DFT results

| crystal | space group | theory | bulk modulus B0 [GPa] |
|---|---|---|---|
| GaSe₂ | Pm | r2SCAN+rVV10 | 25 |
| AsN₉ | P2₁/c | r2SCAN | 8 |